At the r²SCAN+rVV10 level, PbCr3O6 (C2/m) shows a magnetic moment of 0.00 μB per atom. At the optB86b-vdW level, Ba2AlSi3 (Cm) shows a magnetic moment of 0.00 μB per atom. According to r²SCAN, GeOCl2 (Cmc21) has a magnetic moment of 0.00 μB per atom. According to HSE06, Bi2ZrMoO8 (C2) has a magnetic moment of 0.00 μB per atom. At the PBE level, FeBe2Al2 (I4/mmm) shows a magnetic moment of 0.00 μB per atom. According to r²SCAN, MgTl3 (Pm-3m) has a magnetic moment of 0.00 μB per atom. At the r²SCAN level, Rb2KTlF6 (Fm-3m) shows a magnetic moment of 0.00 μB per atom. According to HSE06, CuHf2N3 (Cmcm) has a magnetic moment of 0.00 μB per atom. According to r²SCAN+rVV10, Rb6Po2S (P-3m1) has a magnetic moment of 0.00 μB per atom. According to r²SCAN, disodium tellurate (Imma) has a magnetic moment of 0.00 μB per atom. At the PBE level, La3Rh2Te2 (R-3m) shows a magnetic moment of 0.00 μB per atom. According to PBEsol, HfNiGe (F-43m) (fixed TiNiGe cell) has a magnetic moment of 0.00 μB per atom. According to r²SCAN+rVV10, Cs2SnAs2 (Ibam) has a magnetic moment of 0.00 μB per atom. At the r²SCAN level, RbZr2(AsO4)3 (R-3c) shows a magnetic moment of 0.00 μB per atom. According to r²SCAN+U, cobalt(IV) oxide (Cmcm) has a magnetic moment of 0.00 μB per atom. At the r²SCAN+D4 level, gold monoiodide (P42/ncm) shows a magnetic moment of 0.00 μB per atom. According to r²SCAN, HoThAsSe (R3m) (remark: 4f moments left out) has a magnetic moment of 0.00 μB per atom. At the r²SCAN level, HfTaN2 (P63/mmc) shows a magnetic moment of 0.00 μB per atom. At the r²SCAN level, wurtzite magnesium telluride shows a magnetic moment of 0.00 μB per atom. According to r²SCAN+rVV10, ordered Mg0.25Zn0.75O (Pmn21) has a magnetic moment of 0.00 μB per atom. At the r²SCAN+rVV10 level, CsCa(OH)3 (R3) shows a magnetic moment of 0.00 μB per atom. According to r²SCAN+rVV10, KNaSb2S4 (P-1) has a magnetic moment of 0.00 μB per atom. According to r²SCAN+rVV10, BeB2CN4 (Cm) has a magnetic moment of 0.00 μB per atom. At the PBE level, Y2MnTe4 (Fd-3m) shows a magnetic moment of 0.00 μB per atom. At the r²SCAN level, RaPdN2 (P2/m) shows a magnetic moment of 0.00 μB per atom. At the r²SCAN level, CaBeO2 (I-42d) shows a magnetic moment of 0.00 μB per atom. According to r²SCAN, Li2Y3CuGe3 (R3m) has a magnetic moment of 0.00 μB per atom. At the r²SCAN+rVV10 level, RaGa2Te4 (I422) shows a magnetic moment of 0.00 μB per atom. According to PBE, LiB2F7 (P21) has a magnetic moment of 0.00 μB per atom. According to r²SCAN, RbNiMoF6 (F-43m) has a magnetic moment of 0.56 μB per atom. According to PBE, beta-silver aluminum oxide has a magnetic moment of 0.00 μB per atom. At the r²SCAN level, K5Li5Sb2 (P-3m1) shows a magnetic moment of 0.00 μB per atom.